Compound, Symmetry, Theory, Remark, Result
Tm3Os, Pnma, r²SCAN, 4f levels left out, E_above_hull 0.0 meV/atom; total DOS at the Fermi energy 0.61 per eV per atom; band-structure Sommerfeld coefficient γ_band 5.72 mJ/(mol K²); ρ_calc 11.58 g cm⁻³; formation energy with SOC -0.368 eV per atom
ScZnGaSi, Pmmm, r²SCAN, -, E_above_hull 84 meV/atom; cohesive energy (E_coh) 3.65 eV per atom; total DOS at the Fermi energy 0.38 per eV per atom; band-structure Sommerfeld coefficient γ_band 3.56 mJ/(mol K²); ρ_calc 5.40 g cm⁻³
Hf8C3N3S2, P-3m1, r²SCAN, -, E_above_hull 100 meV/atom; cohesive energy (E_coh) 7.39 eV per atom; total DOS at the Fermi energy 0.26 per eV per atom; band-structure Sommerfeld coefficient γ_band 9.9 mJ/(mol K²); ρ_calc 12.27 g cm⁻³; formation energy with SOC -1.512 eV per atom
ScPtP, Pnma, r²SCAN, -, E_above_hull 0.0 meV/atom; cohesive energy (E_coh) 5.72 eV per atom; total DOS at the Fermi energy 0.05 per eV per atom; band-structure Sommerfeld coefficient γ_band 0.39 mJ/(mol K²); ρ_calc 9.50 g cm⁻³; formation energy with SOC -1.337 eV per atom
Rh7Bi4S4, C2/m, r²SCAN, -, E_above_hull 8 meV/atom; cohesive energy (E_coh) 4.34 eV per atom; total DOS at the Fermi energy 0.51 per eV per atom; band-structure Sommerfeld coefficient γ_band 18.0 mJ/(mol K²); ρ_calc 9.69 g cm⁻³; formation energy with SOC -0.365 eV per atom
Mg4Zn5, I4/mmm, r²SCAN, -, E_above_hull 112 meV/atom; cohesive energy (E_coh) 1.60 eV per atom; total DOS at the Fermi energy 0.29 per eV per atom; band-structure Sommerfeld coefficient γ_band 6.12 mJ/(mol K²); ρ_calc 4.53 g cm⁻³
Pd5Au6Sn, Immm, r²SCAN, -, E_above_hull 60 meV/atom; cohesive energy (E_coh) 3.86 eV per atom; total DOS at the Fermi energy 0.36 per eV per atom; band-structure Sommerfeld coefficient γ_band 10.1 mJ/(mol K²); ρ_calc 15.22 g cm⁻³; formation energy with SOC -0.174 eV per atom
Ti2PtAl3, Cmmm, r²SCAN, -, E_above_hull 41 meV/atom; cohesive energy (E_coh) 5.02 eV per atom; total DOS at the Fermi energy 0.34 per eV per atom; band-structure Sommerfeld coefficient γ_band 4.80 mJ/(mol K²); ρ_calc 6.69 g cm⁻³; formation energy with SOC -0.716 eV per atom
Fe5Sn7, I4mm, r²SCAN, -, E_above_hull 156 meV/atom; cohesive energy (E_coh) 3.69 eV per atom; total DOS at the Fermi energy 0.51 per eV per atom; band-structure Sommerfeld coefficient γ_band 14.4 mJ/(mol K²); ρ_calc 7.88 g cm⁻³; formation energy with SOC 0.158 eV per atom
Sc2CuAuC, P4/mmm, r²SCAN, -, E_above_hull 82 meV/atom; cohesive energy (E_coh) 5.12 eV per atom; total DOS at the Fermi energy 0.51 per eV per atom; band-structure Sommerfeld coefficient γ_band 6.05 mJ/(mol K²); ρ_calc 7.68 g cm⁻³; formation energy with SOC -0.533 eV per atom
Mg5Zn4Ga, P4/mmm, r²SCAN, -, E_above_hull 71 meV/atom; cohesive energy (E_coh) 1.81 eV per atom; total DOS at the Fermi energy 0.29 per eV per atom; band-structure Sommerfeld coefficient γ_band 6.8 mJ/(mol K²); ρ_calc 4.26 g cm⁻³
NiVSe4, Cm, r2SCAN+rVV10, -, E_above_hull 62 meV/atom; cohesive energy (E_coh) 3.98 eV per atom; total DOS at the Fermi energy 0.39 per eV per atom; band-structure Sommerfeld coefficient γ_band 5.46 mJ/(mol K²); ρ_calc 5.95 g cm⁻³
MgNi4Ge6, I-42m, r²SCAN, -, E_above_hull 120 meV/atom; cohesive energy (E_coh) 4.09 eV per atom; total DOS at the Fermi energy 0.44 per eV per atom; band-structure Sommerfeld coefficient γ_band 11.6 mJ/(mol K²); ρ_calc 6.89 g cm⁻³
CaFeIr, Imma, r²SCAN, -, E_above_hull 51 meV/atom; cohesive energy (E_coh) 4.88 eV per atom; total DOS at the Fermi energy 0.67 per eV per atom; band-structure Sommerfeld coefficient γ_band 4.77 mJ/(mol K²); ρ_calc 9.19 g cm⁻³; formation energy with SOC -0.254 eV per atom
CaCoRuSi2, I-4m2, r²SCAN, -, E_above_hull 12 meV/atom; cohesive energy (E_coh) 5.14 eV per atom; total DOS at the Fermi energy 0.55 per eV per atom; band-structure Sommerfeld coefficient γ_band 6.45 mJ/(mol K²); ρ_calc 5.35 g cm⁻³
HfZrNi2Cu2Al2, P-4m2, r²SCAN, -, E_above_hull 18 meV/atom; cohesive energy (E_coh) 5.06 eV per atom; total DOS at the Fermi energy 0.39 per eV per atom; band-structure Sommerfeld coefficient γ_band 7.28 mJ/(mol K²); ρ_calc 8.24 g cm⁻³; formation energy with SOC -0.515 eV per atom